compound & space group & case & theory & frequency below which heat is carried in 100 nm grains (50%) [cm-1] & frequency below which heat is carried in 100 nm grains (90%) [cm-1] \\
\hline
BaSrMgSi$_2$O$_7$ & P2$_1$, #4 & at 600 K & DFT (r2SCAN) & 59 & 498 \\